Calculations on Th2Na3CsF12 in P3, #143 with TASK yield a calculated Eg^dir − Eg (TASK) of 0.07 eV.
With TASK, we obtain for GaScRb2F6 in Fm-3m, #225 a calculated Eg^dir − Eg (TASK) of 0.00 eV.